DFT results

We ran r²SCAN+U+rVV10 shifted to the HSE06 gap on PbMoCl6 (C2/c) and found that its static refractive index n(0) is 2.21, its ion-clamped dielectric constant is 4.88, its RI at 589 nm is 2.40, its Δn (long-wavelength limit) is 0.174, its birefringence at 589 nm is 0.429 and its direct-transition absorption onset at α = 1 × 10⁴ cm⁻¹ is 1.61 eV.